Simulation summary

When tetragonal Ta2AuAl (space group I4/mmm) is calculated with HSE06 hybrid DFT, the cell volume V (Z = 2) is 134.1 Å³ and the volume per atom is 16.76 Å³.

When Ca3MoO6 (space group R-3) is calculated with DFT (PBEsol), the unit-cell volume (hexagonal axes) is 815.4 Å³ and the number of atoms in the cell is 60.

When monoclinic TaNb2WMo4 (space group P2/m) is calculated with SG4, the cell volume (Z = 1) is 129.0 Å³.

When monoclinic LuAP (space group C2/c) is calculated with DFT (PBE), the unit cell volume is 502.8 Å³ and the number of atoms in the cell is 40.

We ran MACE-MPA-0 (machine-learned potential) on monoclinic ordered ZnS0.6Se0.4 (space group Cm) and found that its unit cell volume is 431.4 Å³ and its number of atoms in the cell is 20.

When HfFeNiSi2 (space group I-4m2) is calculated with MACE-MPA-0 (machine-learned potential), the cell volume (10 atoms) is 136.6 Å³ and the volume per atom is 13.66 Å³.

We ran r²SCAN+SOC on hexagonal YAgSi (space group P63/mmc) and found that its conventional cell volume is 124.3 Å³ and its number of formula units Z is 2.

We ran r²SCAN+U on monoclinic CsCoMo2O8 (space group C2/m) and found that its cell volume V (Z = 2) is 420.2 Å³.

When hexagonal LaCuZn (space group P-62m) is calculated with r2SCAN meta-GGA, the unit-cell volume (Z = 3) is 188.3 Å³ and the volume per atom is 20.92 Å³.

We ran optB88-vdW on orthorhombic GeSnO3 (space group Amm2) and found that its unit cell volume is 140.6 Å³, its number of atoms in the cell is 10 and its volume per atom is 14.06 Å³.

When brucite-type cadmium hydroxide is calculated with r2SCAN meta-GGA, the unit-cell volume is 49.90 Å³ and the number of atoms in the cell is 5.

We ran SevenNet-l3i5 (machine-learned potential) on monoclinic Cr2Ta2C3 (space group C2/m) and found that its unit cell volume (Z = 2) is 153.2 Å³.

We ran SevenNet-0 (machine-learned potential) on cubic La3YAl4O12 (space group Im-3m) and found that its volume of the unit cell is 435.0 Å³ and its number of formula units Z is 2.

We ran DFT (PBEsol) on cubic CePt (space group Pm-3m) and found that its volume of the unit cell is 43.08 Å³ and its number of formula units Z is 1.

We ran DFT (PBEsol) on cubic BeZn3Se4 (space group P-43m) and found that its cell volume V (8 atoms) is 167.5 Å³.

When tetragonal Na6PbO5 (space group I4mm) is calculated with HSE06 hybrid DFT, the volume of the unit cell (Z = 2) is 328.6 Å³ and the volume per atom is 13.69 Å³.

When rhombohedral BiInF6 (space group R-3) is calculated with DFT (PBEsol) (remark: doubtful: it relaxed to a cell whose proportions differ from the given one's by over 8%), the unit cell volume (hexagonal axes, Z = 3) is 427.5 Å³ and the volume per atom is 17.81 Å³.

We ran MACE-MPA-0 (machine-learned potential) on KRbAg2O4 (space group Amm2) and found that its cell volume is 339.6 Å³, its number of atoms in the cell is 16 and its volume per atom is 21.23 Å³.

When cubic GeTe3O8 (space group Ia-3) is calculated with HSE06 hybrid DFT, the conventional cell volume is 1320 Å³ and the number of formula units Z is 8.

When monoclinic Cd5HgS3Te2Se (space group Cm) is calculated with Stillinger-Weber (force field), the unit cell volume is 674.4 Å³ and the number of formula units Z is 2.

We ran r²SCAN+rVV10 on tetragonal NaPdGa (space group P4/nmm) and found that its unit cell volume is 119.5 Å³ and its number of formula units Z is 2.

We ran DFT (PBEsol) on orthorhombic Nb2N3 (space group Pnma) and found that its unit-cell volume is 196.0 Å³ and its number of atoms in the cell is 20.

When orthorhombic V4C3 (space group Cmmm) is calculated with GFN1-xTB (tight binding), the cell volume V is 135.8 Å³, the number of atoms in the cell is 14 and the volume per atom is 9.701 Å³.

We ran PET-OMat-S (machine-learned potential) on orthorhombic Ti4Ru3Ag (space group Fmmm) and found that its cell volume (64 atoms) is 974.7 Å³.